First-principles data

Crystal; Symmetry; Case; Method; Result
bronze-phase TiO2; -; (110) face, terminated by O over O and Ti; r2SCAN meta-GGA; outer atoms move out from slab middle (O) 0.01 Å
Sr3ScCrO6; R-3c; (11-20) surface, ending in 2 Sr over 2 O; r2SCAN+U; outer atoms move out from slab middle (Sr) -0.20 Å